- beta-Si3N4, pair made of a Si-on-N antisite defect and C substituting for N: HSE06 (remark: the host may rearrange around C_N–Si_N(+4); C_N–Si_N(+4) may not be converged) Eb for C(N)⁺¹ + Si(N)⁺² + h⁺ -> (C(N)–Si(N))⁺⁴ (positive means attraction) 0.85 eV
- monoclinic HfO2 (space group P21/c), pair made of a Cu interstitial and C substituting for O: HSE06 (remark: the host may rearrange around C_O–Cu_i(-3); a level of C_O–Cu_i may be missing) Eb for n-type limit, EF = Ec (positive means attraction) 0.58 eV
- alpha-Al2O3, pair made of an O interstitial and an O interstitial: r2SCAN (remark: O_i–O_i(-4) may not be converged) Eb for O(i)⁻² + O(i)⁻² -> (O(i)–O(i))⁻⁴ (positive means attraction) 0.09 eV
- alpha-quartz SiO2 (space group P3221), pair made of an O vacancy and Mg substituting for Si: HSE06 (remark: the host may rearrange around Mg_Si–v_O(+2); a lower state of Mg_Si–v_O(+2) may be missing; Mg_Si–v_O(+2) may not be converged; the host may rearrange around Mg_Si(+1); a lower state of Mg_Si(+1) may be missing) Eb for p-type limit, EF = Ev (positive means attraction) 1.70 eV
- monoclinic ZrO2 (space group P21/c), Cl on O's site next to a vacancy of O: HSE06 Eb for EF = Ev + Eg/2 (positive means attraction) 0.49 eV, Eb for n-type limit, EF = Ec (positive means attraction) 0.29 eV, Eb for neutral defects (positive means attraction) 0.36 eV
- 4H-SiC, pair made of Sc substituting for Si and B substituting for C: r2SCAN (remark: B_C–Sc_Si can rearrange into a lower defect) Eb for B(C)⁰ + Sc(Si)⁰ -> (B(C)–Sc(Si))⁰ (positive means attraction) 1.23 eV, Eb for B(C)⁰ + Sc(Si)⁻¹ -> (B(C)–Sc(Si))⁻¹ (positive means attraction) 0.55 eV, Eb for B(C)⁻¹ + Sc(Si)⁻¹ -> (B(C)–Sc(Si))⁻² (positive means attraction) -1.14 eV
- HfSiO4 (space group I41/amd), pair made of Y substituting for Hf and F substituting for O: r2SCAN Eb for F(O)⁺¹ + Y(Hf)⁻¹ -> (F(O)–Y(Hf))⁰ (positive means attraction) 0.62 eV
- beta-Ga2O3, pair made of Ti substituting for Ga and Hf substituting for Ga: r2SCAN Eb for Hf(Ga)⁺¹ + Ti(Ga)⁺¹ -> (Hf(Ga)–Ti(Ga))⁺² (positive means attraction) -0.28 eV, Eb for Hf(Ga)⁺¹ + Ti(Ga)⁰ -> (Hf(Ga)–Ti(Ga))⁺¹ (positive means attraction) 0.11 eV